Computed values

Formula; Symmetry; Theory; Result
PtIr; R-3m; PET-OMAD-S (machine-learned potential); "unit cell volume (hexagonal axes, Z = 3) 87.14 Å³; volume per atom 14.52 Å³"
TaNb2HfN4; P3m1; DFT (r2SCAN); "unit cell volume (8 atoms) 86.80 Å³; volume per atom 10.85 Å³"
TiNbCr4; F-43m; DFT (LDA); unit cell volume (24 atoms) 309.0 Å³
CoLa2Ba2Te2O12; R-3; r2SCAN+U; unit cell volume (hexagonal axes, 57 atoms) 786.0 Å³